DFT results

[r²SCAN] ZnTa2O6 (Imm2): bulk/shear modulus ratio = 2.39, longitudinal wave velocity = 6.11 km/s, sound velocity v_T (shear mode) = 3.16 km/s, v_m = 3.54 km/s, Debye temperature (Θ_D) = 460 K, minimum lattice thermal conductivity = 1.3 W/(m·K)